Computed values

- SrO3 [No. 41]: DFT-r2SCAN dominant Raman mode frequency 917 cm^-1, percentage share of the strongest Raman line in the spectrum's area 25, absolute Raman scattering efficiency of the strongest line 93 ×10⁻⁹ per cm per sr, Raman efficiency summed over all modes 370 ×10⁻⁹ per cm per sr, orientationally averaged clamped-ion permittivity 2.86